r²SCAN+rVV10 run on ZnBeTe2 in Cm finished: S_vib(50 K) = 19.2 J/(mol K), S_vib(100 K) = 50.8 J/(mol K), S_vib(200 K) = 99.6 J/(mol K), S_vib(298 K) = 134.0 J/(mol K), S_vib(600 K) = 199.6 J/(mol K), S_vib(1000 K) = 249.6 J/(mol K)
r²SCAN+rVV10 run on Cu₂CdGeTe₂Se₂ in #5 finished: S_vib(50 K) = 54.4 J/(mol K), S_vib(100 K) = 132.8 J/(mol K), S_vib(200 K) = 248.0 J/(mol K), S_vib(298 K) = 323.2 J/(mol K), S_vib(600 K) = 459.2 J/(mol K), S_vib(1000 K) = 560.8 J/(mol K)
r²SCAN run on TmAl3(BO3)4 in R32 finished: S_vib(50 K) = 10 J/(mol K), S_vib(100 K) = 42 J/(mol K), S_vib(200 K) = 136 J/(mol K), S_vib(298 K) = 236 J/(mol K), S_vib(600 K) = 484 J/(mol K), S_vib(1000 K) = 708 J/(mol K)
r²SCAN run on BaBiGaO₄ in #11 finished: S_vib(50 K) = 30.8 J/(mol K), S_vib(100 K) = 74.9 J/(mol K), S_vib(200 K) = 144.9 J/(mol K), S_vib(298 K) = 198.1 J/(mol K), S_vib(600 K) = 307.3 J/(mol K), S_vib(1000 K) = 392.7 J/(mol K)